First-principles data

TaMnPd6 (P4/mmm) by r2SCAN → CIELAB lightness 82, a* value 2, b* component in CIE L*a*b* color space 0.0, minimum plasma frequency over polarization directions 2.48 eV, second-highest principal plasma energy divided by the highest 0.96, planar-surface αs 38 %